Simulation summary

CoGe2 (space group #140) by SevenNet-l3i5 (machine-learned potential) -> cell volume V (Z = 4) 171.1 Å³
GeIr2O5 (space group #6) by r²SCAN -> volume of the conventional unit cell 856.8 Å³, number of atoms in the cell 80
SnSi3Ge2N8 (space group #6) by r²SCAN -> volume of the unit cell 166.9 Å³, number of formula units Z 1
AuSbSe2 (space group #166) by LDA -> conventional cell volume (hexagonal axes) 355.9 Å³, number of atoms in the cell 12
GeSiO3 (space group #221) by TM -> volume of the conventional unit cell (5 atoms) 45.81 Å³
CmBO3 (space group #167) by r²SCAN -> cell volume (hexagonal axes) 391.8 Å³, number of atoms in the cell 30
Ba3LiZn2Cd3Ga6 (space group C2) by GGA-PBEsol -> unit cell volume 690.1 Å³, number of formula units Z 2
FeCo2Rh2 (space group P4/m) by r²SCAN -> cell volume 126.2 Å³, number of formula units Z 2